Bi3KO4I2 [Amm2, #38]; r2SCAN; electron effective mass me* along the a direction 0.41 m0; me* along b 0.41 m0; electron m* (∥ c) 3.2 m0
RbPb2IO6 [P21/c]; r2SCAN; me* along b 0.62 m0; electron effective mass me* at 2° from the (001) normal 0.98 m0; effective mass of electrons at an angle of 2° to the crystallographic a axis 4.6 m0
Mg2CrTa2O8 [P-1]; r²SCAN+U; electron effective mass along an axis tilted 15 degrees from [110] 4.8 m0; electron effective mass along an axis tilted 20 degrees from [1−10] 8.6 m0; electron effective mass along an axis tilted 3 degrees from [011] 14 m0
B4PoO8 [C2/c, #15]; r2SCAN; electron m* (∥ c) 1.2 m0; me* along b 6.0 m0; electron effective mass perpendicular to the bc plane 19 m0